We ran SevenNet-0 (machine-learned potential) on ScInN (R-3m) and found that its V/N is 20 Å³ per atom.

We ran r2SCAN+SOC on YPS (Pnma) (remark: The undoped crystal's own electrons and holes change the coefficient by 10 μV/K or more up to 10¹⁹ per cm³ at 600 K and up to 10²⁰ at 900 K, and the second set's often at heavier doping and lower temperature too. Those values, of which some even have their sign reversed, hang on the gap, and on giving electrons and holes the same relaxation time. r2SCAN usually makes a gap too narrow. HSE06 gives these bands a gap of 0.89 eV) and found that its 300 K intrinsic carrier concentration is 2.1e+15 cm^-3, its 600 K intrinsic carrier concentration is 9.4e+17 cm^-3 and its 900 K intrinsic carrier concentration is 9e+18 cm^-3.

When Ca2Ag7AuP4 (Pm) (biaxially strained by +1.2% in the (001) plane) is calculated with DFT-r2SCAN, the DOS near EF (about ±0.4 eV) is 0.145 states/eV per atom, the strain energy is 2.072 meV atom⁻¹ and the mean biaxial stress (tension positive) is 1.551 GPa.

When MgCuP (001) (P4/nmm) (12.2 Å slab) is calculated with DFT-PBEsol, the specific surface energy is 0.8 J/m2.

We ran DFT-r2SCAN on CaNiPdAl5 (Imm2) and found that its principal EFG component Vzz at the Ca site is 2.99 ×10²¹ V/m², its Ca quadrupolar asymmetry parameter ηQ is 0.16, its Ca NQCC (absolute value) is 2.95 MHz, its maximum calcium nuclear quadrupole resonance (NQR) frequency is 0.630 MHz, its principal EFG component Vzz at the Ni site is 1.24 ×10²¹ V/m² and its Ni quadrupolar asymmetry parameter ηQ is 0.03.

We ran DFT-r2SCAN on TbPtAl (Pnma) and found that its Fermi-level DOS projected onto Tb 5d orbitals (per eV per Tb atom) is 0.59, its Fermi-level DOS projected onto Pt 5d orbitals (per eV per Pt atom) is 0.15 and its Fermi-level DOS projected onto Al 3p orbitals (per eV per Al atom) is 0.43.

We ran PET-OMat-S+D3(BJ) (machine-learned potential) on Al2Ga2Se4TeS (P1) and found that its compression modulus is 28 GPa.

We ran DFT-r2SCAN on Zr11Sb18 (I-42d) and found that its reflectance at 450 nm is 50 %, its reflectance at 550 nm is 49 %, its reflectance at 633 nm is 47 % and its reflectance at 650 nm is 47 %.

When K2Tl2Te2Se (C2/m) is calculated with r2SCAN+rVV10, the calculated E_gap is 0.0 eV.

We ran DFT-r2SCAN on Sc5Bi (Cmmm) and found that its net μ_spin (SOC) is 3.48 μB per formula unit.

We ran DFT-r2SCAN on Sr3Ag4Zn4 (Immm) and found that its shear modulus of elasticity is 15.2 GPa, its Young's modulus E is 41.3 GPa, its Poisson's ratio is 0.35, its theoretical density is 6.00 g/cm³, its hydrostatic bulk modulus is 45.5 GPa and its universal anisotropy is 0.31.

When a W (110) contact to monolayer GaSe is calculated with r2SCAN+rVV10 with HSE06 band edges (remark: the sheet didn't stay whole; this method failed a lab check: a barrier's change between two contacts, against spectra), the barrier height ΦBn is 1.32 eV and the barrier height ΦBp is 1.66 eV.

We ran RS-DDH on Pb2Ge2STe3 (R3m) (+2.4% biaxial strain in the (0001) plane) and found that its calculated Eg^dir is 1.011 eV.

We ran r2SCAN+rVV10 on Li3YPu2Te6 (C2/m) and found that its mh* (3° from a) is 0.38 m0, its hole effective mass along [010] is 0.82 m0 and its mh* (3° from c*) is 2.4 m0.

When MgSc2Fe (P4/mmm) (+1% biaxial strain in the (001) plane) is calculated with revTPSS (remark: doubtful), the average electron speed at the Fermi level is 3.260 10⁵ m/s.

When MgHgSn2P4 (I-4) is calculated with DFT-r2SCAN (remark: signs depend on the cell's orientation), the SHG coefficient d14 is 108 pm/V and the SHG coefficient d31 is -0.76 pm/V.

When Ti2WMoCo8 (P3m1) (under 1.5 GPa pressure) is calculated with DFT-PBEsol, the DOS near EF (about ±0.4 eV) is 1.423 states/eV per atom, the spin polarization around the Fermi energy is -11.59 % and the highest spin magnetic moment among all atomic sites is 0.755 μ_B.

We ran r2SCAN+rVV10 on Cs2KYbBr6 (Fm-3m) and found that its energy above the convex hull is 21 meV atom⁻¹, its cohesive energy per atom is 3.36 eV per atom, its theoretical density is 4.11 g/cm³ and its spin-orbit-corrected formation energy per atom is -2.010 eV per atom.

We ran DFT-HSE06 on ordered Cd0.2Zn0.8O (I4/mmm) and found that its calculated E_gap is 1.4 eV.

We ran HSE06+SOC on p-type conduction in Sr6Te3SeS2 (C2/m) and found that its peak thermoelectric power factor per relaxation time at 300 K is 2.8 ×10¹⁰ W/(m K² s), its peak thermoelectric power factor per relaxation time at 600 K is 9.2 ×10¹⁰ W/(m K² s) and its peak thermoelectric power factor per relaxation time at 900 K is 18 ×10¹⁰ W/(m K² s).

We ran r2SCAN+U on Li2MnO2F (P-1) and found that its principal EFG component Vzz at the Mn site is 1.30 ×10²¹ V/m², its Mn quadrupolar asymmetry parameter ηQ is 0.57, its Mn NQCC (absolute value) is 10.4 MHz, its maximum manganese nuclear quadrupole resonance (NQR) frequency is 2.96 MHz, its principal EFG component Vzz at the F site is 0.98 ×10²¹ V/m² and its F quadrupolar asymmetry parameter ηQ is 0.73.

When W (110)/PbF2 (111) is calculated with r2SCAN+rVV10 (remark: this method failed a lab check: a work of adhesion's change between two substrates), the interface separation energy is 1.07 J/m2, the work of adhesion (lesser of the work of separation and twice the metal surface energy) is 1.07 J/m2 and the equilibrium contact angle is 137 deg.

We ran r2SCAN+rVV10 on CsUPo2 (P63/mmc) and found that its shortest U–Po bond length is 3.28 Å and its shortest Cs–Po bond length is 3.85 Å.

When Ca2Ta3N6 (P63/mcm) is calculated with DFT-r2SCAN (remark: the magnetic order is undecided), the maximum magnetic moment on an individual atom is 0.13 μ_B, the volume magnetization μ0M is 0.08 T and the magnitude of the spin polarisation of the Fermi-level density of states is 100 %.

We ran DFT-r2SCAN on Ca2CuAu3 (Fmmm) and found that its principal EFG component Vzz at the Cu site is 4.86 ×10²¹ V/m², its Cu quadrupolar asymmetry parameter ηQ is 0.01, its Cu NQCC (absolute value) is 25.8 MHz and its maximum copper nuclear quadrupole resonance (NQR) frequency is 12.9 MHz.

When Tm2OS2 (10-2) (P21/c) (top layer S, then Tm) is calculated with DFT-r2SCAN, the specific surface energy is 0.8 J/m2.

When Ta3Ir2NiZnAl2 (Amm2) is calculated with DFT-PBEsol, the lowest q = 0 optical phonon frequency ν_opt (minus sign if imaginary) is 98.44 cm-1 and the electron mean free path (EMFP) at 300 K is 4.982 nm.

We ran DFT-r2SCAN on BaRh2Zn3 (P6/mmm) and found that its principal EFG component Vzz at the Ba site is 30.1 ×10²¹ V/m², its Ba quadrupolar asymmetry parameter ηQ is 0.00, its Ba NQCC (absolute value) is 172 MHz, its maximum barium nuclear quadrupole resonance (NQR) frequency is 85.9 MHz, its principal EFG component Vzz at the Rh site is 1.10 ×10²¹ V/m² and its Rh quadrupolar asymmetry parameter ηQ is 0.00.

We ran r2SCAN+U on Li3BiMnO6 (C2) and found that its number of electrons in occupied 6s states per Bi atom is 1.0, its occupied Bi 6s band centre relative to the VBM is -8.39 eV, its number of electrons in occupied 6p states per Bi atom is 1.1, its occupied Bi 6p band centre relative to the VBM is -3.72 eV, its number of electrons in occupied 3d states per Mn atom is 4.8 and its occupied Mn 3d band centre relative to the VBM is -3.26 eV.

When PdPt2F9 (C2) is calculated with r2SCAN and PBEsol+U, the single-crystal elastic constant C46 is -8.6 GPa.

We ran r2SCAN+rVV10 on LaSn2Sb2 (Cmcm) and found that its bare plasma frequency ωpl is 3.88 eV, its root-mean-square Fermi velocity is 7.34 ×10⁵ m/s, its figure of merit ρ0λ is 26.8 ×10⁻¹⁶ Ω m², its smallest principal plasma frequency is 1.42 eV, its max. plasma freq. is 4.86 eV and its resistivity × MFP along the best axis is 17.9 ×10⁻¹⁶ Ω m².

We ran DFT-HSE06 on AgVP2O7 (P21/c) and found that its maximum absolute site-projected moment within V spheres is 1.55 μ_B.